1. Fe3AsN (I4/mcm): DFT-r2SCAN field gradient Vzz (As) -8.08 ×10²¹ V/m², field gradient's asymmetry (As) 0.00, quadrupole coupling size (As) 60.7 MHz, highest NQR line (As) 30.4 MHz, field gradient Vzz (N) 1.37 ×10²¹ V/m², field gradient's asymmetry (N) 0.00
2. Sc2MnGe2 (C2/m): DFT-r2SCAN field gradient Vzz (Mn) -1.72 ×10²¹ V/m², field gradient's asymmetry (Mn) 0.91, quadrupole coupling size (Mn) 13.7 MHz, highest NQR line (Mn) 3.68 MHz
3. La3RhGa3Si2 (P-62m): DFT-r2SCAN field gradient Vzz (La) -4.68 ×10²¹ V/m², field gradient's asymmetry (La) 0.82, quadrupole coupling size (La) 23.3 MHz, highest NQR line (La) 4.63 MHz, field gradient Vzz (Rh) 2.64 ×10²¹ V/m², field gradient's asymmetry (Rh) 0.00
4. Nd3SbO7 (Cmcm): DFT-r2SCAN field gradient Vzz (Sb) 14.3 ×10²¹ V/m², field gradient's asymmetry (Sb) 0.29, quadrupole coupling size (Sb) 188 MHz, highest NQR line (Sb) 55.6 MHz
5. Ca5Ag2Sb (I4/mcm): DFT-r2SCAN field gradient Vzz (Ag) -3.56 ×10²¹ V/m², field gradient's asymmetry (Ag) 0.14, field gradient Vzz (Sb) 1.75 ×10²¹ V/m², field gradient's asymmetry (Sb) 0.00, quadrupole coupling size (Sb) 23.0 MHz, highest NQR line (Sb) 6.91 MHz
6. TiW3Fe8 (P3m1): DFT-r2SCAN field gradient Vzz (Ti) 0.21 ×10²¹ V/m², field gradient's asymmetry (Ti) 0.00, quadrupole coupling size (Ti) 1.27 MHz, highest NQR line (Ti) 0.271 MHz
7. Y2OSe2 (Ibam): DFT-r2SCAN field gradient Vzz (Se) -2.64 ×10²¹ V/m², field gradient's asymmetry (Se) 0.77
8. Y6Si2AsSe3 (C2/m): DFT-r2SCAN field gradient Vzz (Si) 0.17 ×10²¹ V/m², field gradient's asymmetry (Si) 0.42, field gradient Vzz (As) 1.40 ×10²¹ V/m², field gradient's asymmetry (As) 0.35, quadrupole coupling size (As) 10.5 MHz, highest NQR line (As) 5.37 MHz
9. CuAg4Au4 (I4/mmm): DFT-r2SCAN field gradient Vzz (Cu) 1.04 ×10²¹ V/m², field gradient's asymmetry (Cu) 0.00, quadrupole coupling size (Cu) 5.51 MHz, highest NQR line (Cu) 2.75 MHz, field gradient Vzz (Ag) 2.05 ×10²¹ V/m², field gradient's asymmetry (Ag) 0.51
10. YRh2B (Cmcm): DFT-r2SCAN field gradient Vzz (Y) -2.33 ×10²¹ V/m², field gradient's asymmetry (Y) 0.23, field gradient Vzz (B) -0.44 ×10²¹ V/m², field gradient's asymmetry (B) 0.10, quadrupole coupling size (B) 0.427 MHz, highest NQR line (B) 0.214 MHz
11. ScTiGe (P4/nmm): DFT-r2SCAN field gradient Vzz (Sc) -2.12 ×10²¹ V/m², field gradient's asymmetry (Sc) 0.19, quadrupole coupling size (Sc) 11.3 MHz, highest NQR line (Sc) 2.41 MHz, field gradient Vzz (Ti) 0.36 ×10²¹ V/m², field gradient's asymmetry (Ti) 0.73
12. Li2AgPaCl8 (P-1): r²SCAN+rVV10 field gradient Vzz (Li) 0.095 ×10²¹ V/m², field gradient's asymmetry (Li) 0.64, quadrupole coupling size (Li) 0.091 MHz, highest NQR line (Li) 0.049 MHz, field gradient Vzz (Ag) -15.0 ×10²¹ V/m², field gradient's asymmetry (Ag) 0.35